Calculations on Ba2LaWO6 in C2/m, no. 12 with r2SCAN+U yield a n(W 5d) per atom summed over filled states of 3.2, a mean energy of the filled tungsten 5d states measured from the valence band edge of -5.12 eV, a n(O 2p) per atom summed over filled states of 5.0 and a mean energy of the filled oxygen 2p states measured from the valence band edge of -3.91 eV.